Simulation summary

Task: estimate the r2SCAN result for Na4GaCl5 (C2/m).
Answer: r2SCAN band gap without spin-orbit coupling 4.02 eV

Q: What does r2SCAN give for C9H9NO3S (P-1)?
A: The r2SCAN band gap without spin-orbit coupling is 2.64 eV.

Q: What does r2SCAN give for Cs3Zr2I9 (P63/mmc)?
A: The r2SCAN band gap without spin-orbit coupling is 0.59 eV.

Q: What does r2SCAN give for C26H32N2 (P-1)?
A: The r2SCAN band gap without spin-orbit coupling is 1.86 eV.

Q: What does r2SCAN give for Tl6Br3ClF2 (C2/m)?
A: The r2SCAN band gap without spin-orbit coupling is 2.06 eV.

Q: What does r2SCAN give for C19H16ClRh (C2)?
A: The r2SCAN band gap without spin-orbit coupling is 2.13 eV.

Q: What does r2SCAN give for K2PbMgO4 (P2/m)?
A: The r2SCAN band gap without spin-orbit coupling is 1.98 eV.

Q: What does r2SCAN give for Ag3IrF6 (P21/c)?
A: The r2SCAN band gap without spin-orbit coupling is 0.56 eV.

Q: What does r2SCAN give for Sr2(O2)F2 (C2/m)?
A: The r2SCAN band gap without spin-orbit coupling is 3.50 eV.

Q: What does r2SCAN give for C13H14N6O2 (P-1)?
A: The r2SCAN band gap without spin-orbit coupling is 3.14 eV.

Q: What does r2SCAN give for SrGaTaO5 (C2/c)?
A: The r2SCAN band gap without spin-orbit coupling is 4.17 eV.

Q: What does r2SCAN give for LiCo(CO3)2 (R-3)?
A: The r2SCAN band gap without spin-orbit coupling is 2.18 eV.

Task: estimate the r2SCAN result for KNbS3 (P21/m).
Answer: r2SCAN band gap without spin-orbit coupling 0.70 eV

Q: What does r2SCAN give for K3InSb2 (Ibam)?
A: The r2SCAN band gap without spin-orbit coupling is 1.19 eV.

Q: What does r2SCAN give for PON3F2 (P-1)?
A: The r2SCAN band gap without spin-orbit coupling is 5.28 eV.

Q: What does r2SCAN give for CuCdAlTe3 (Cm)?
A: The r2SCAN band gap without spin-orbit coupling is 1.01 eV.

Q: What does r2SCAN give for tetragonal scheelite bismuth vanadate (I41/a)?
A: The r2SCAN band gap without spin-orbit coupling is 2.42 eV.

Q: What does r2SCAN give for NaVOF4·H2O (Pna21)?
A: The r2SCAN band gap without spin-orbit coupling is 3.53 eV.

Q: What does r2SCAN give for Ac2SeSF2 (P-3m1)?
A: The r2SCAN band gap without spin-orbit coupling is 2.70 eV.

Q: What does r2SCAN give for Sr3UO6 (P21/c)?
A: The r2SCAN band gap without spin-orbit coupling is 2.47 eV.

Task: estimate the r2SCAN result for C14H16N2S4 (C2/c).
Answer: r2SCAN band gap without spin-orbit coupling 3.50 eV

Q: What does r2SCAN give for double perovskite Ca2ScTaO6?
A: The r2SCAN band gap without spin-orbit coupling is 4.34 eV.

Task: estimate the r2SCAN result for BiCrO4Cl (C2/m).
Answer: r2SCAN band gap without spin-orbit coupling 2.33 eV

Q: What does r2SCAN give for HgB4O7 (Pmn21)?
A: The r2SCAN band gap without spin-orbit coupling is 2.39 eV.